DFT results

* TiSiC2 in No. 31: DFT-PBEsol average volume per atom 11.6 Å3/atom
* Cu2SeS in I-42d: DFT-r2SCAN C_abs/V of a small sphere in water (400–700 nm) 62 μm²/μm³, C_abs/V of a small sphere in water (700–1350 nm) 3.2 μm²/μm³
* AgAuTi4 in No. 123: BEEF-vdW N(E) within ~0.2 eV of E_F 0.701 states/eV per atom
* Cs2KPdCl5F in Cm, on the lattice of Rb2KPdCl5F: SevenNet-l3i5 (machine-learned potential) (remark: without LO-TO splitting) highest phonon wavenumber at q = 0 (without LO–TO splitting) 432 cm⁻¹